DFT results

DFT-r2SCAN predicts that Cr6RuIr5 intermetallic in Immm has a plasma energy of 4.48 eV, a Fermi velocity vF (rms) of 2.81 ×10⁵ m/s, a λ × ρ0 of 7.88 ×10⁻¹⁶ Ω m², a lowest plasma frequency ωp of 4.13 eV, a largest principal plasma frequency of 4.84 eV and a ρλ product along the best axis of 6.84 ×10⁻¹⁶ Ω m².

r2SCAN+U gives RbPbNpCl6 (rubidium lead neptunium chloride) in P-31c a number of electrons in occupied 4p states per Rb atom of 6.0, a normalized first moment of the occupied Rb 4p projected density of states about the VBM of -10.43 eV, a number of electrons in occupied 6s states per Pb atom of 2.0, a normalized first moment of the occupied Pb 6s projected density of states about the VBM of -7.18 eV, a number of electrons in occupied 6p states per Pb atom of 1.2 and a number of electrons in occupied 6d states per Np atom of 1.6.

DFT-r2SCAN gives Ni2PdPt intermetallic in Cmmm a calculated electronic band gap Eg with SOC included of 0.00 eV.

r2SCAN+rVV10 with HSE06 band edges predicts that Si(V) in alpha-divanadium pentoxide in Pmmn has an E_ZPL (hole capture, initial charge -1) of 1.96 eV and a classical NMP hole-capture barrier (initial charge state -1) of 0.24 eV.

DFT-r2SCAN gives a (010)-oriented surface of LiIrB (lithium iridium boride) in Fddd (terminated by a half layer of Li over B) a surface energy σ of 2.04 J/m².

DFT-r2SCAN gives SrCuIn intermetallic in P21/m an imaginary part of the dielectric constant due to interband transitions at 0.5 eV of 29, an imaginary part of the dielectric constant due to interband transitions at 0.75 eV of 27, an imaginary part of the dielectric constant due to interband transitions at 1 eV of 24, an imaginary part of the dielectric constant due to interband transitions at 1.25 eV of 22, an imaginary part of the dielectric constant due to interband transitions at 1.5 eV of 21 and an imaginary part of the dielectric constant due to interband transitions at 2 eV of 14.

DFT-PBEsol gives MnPtCu2 in I4/mmm (+3% uniaxial strain along [110]) a softest optical mode frequency at q = 0 (negative if unstable) of 155.3 1/cm.

HSE06+BSE gives C8H18As2O4 in C2/m a binding energy of the lowest zero-momentum exciton of 3.641 eV and a lowest bright exciton energy of 4.298 eV.

PBE0 predicts that ZrO2 (zirconium(IV) oxide) in P42/nmc has a ΔEf of -3.58 eV/atom. Experimentally, ZrO2 (phase not stated) has a formation enthalpy of -258.2 kcal/mol, or -3.732 eV/atom (298 K).

DFT-r2SCAN gives Ca2RhGa3 intermetallic in R-3m an EFG Vzz (Ca) of 0.78 ×10²¹ V/m², an asymmetry parameter of the electric field gradient at Ca of 0.00, a magnitude of the Ca quadrupole coupling constant of 0.771 MHz, a highest nuclear quadrupole resonance frequency of calcium of 0.165 MHz, an EFG Vzz (Rh) of 0.77 ×10²¹ V/m² and an asymmetry parameter of the electric field gradient at Rh of 0.00.

r2SCAN+rVV10 with HSE06 band edges predicts that Se(i) in CdSe (cadmium(II) selenide) in P63mc (at the allowed chemical potentials that minimize its formation energy) has an E_form (EF at midgap) of 1.58 eV.

DFT-r2SCAN predicts that Rh2MnAl intermetallic in Fm-3m has a max. atomic moment of 3.88 μB, a μ_0M_s of 0.00 T, a magnitude of the spin polarization at the Fermi level of 0.00 % and a ferromagnetic stabilization energy relative to the lowest competing magnetic order of -20.2 meV per magnetic atom.

DFT-HSE06 gives Ba(i) in monoclinic dibarium titanate (remark: further charges may be stable) a (+2/+1) defect level above the top of the valence band of 4.69 eV, a (+2/+1) defect level below the bottom of the conduction band of 1.07 eV, a (+1/0) defect level above the top of the valence band of 5.02 eV and a (+1/0) defect level below the bottom of the conduction band of 0.75 eV.

r2SCAN+rVV10 gives YPTeS3 in P-1 an energy above the convex hull of 104 meV atom⁻¹, a cohesive energy per atom of 4.31 eV/atom, a theoretical density of 3.56 g cm⁻³ and a heat of formation with spin-orbit effects included of -1.041 eV/atom.

r2SCAN+rVV10 predicts that CsK2Au3Bi2 intermetallic in R-3m has an energy above the convex hull of 0.0 meV atom⁻¹, a cohesive energy per atom of 2.83 eV/atom, a theoretical density of 7.94 g cm⁻³ and a heat of formation with spin-orbit effects included of -0.406 eV/atom.

MACE-MPA-0 (machine-learned potential) gives Co3Ni3Sn2 in Pm a cell volume per atom of 13.0 Å³/atom.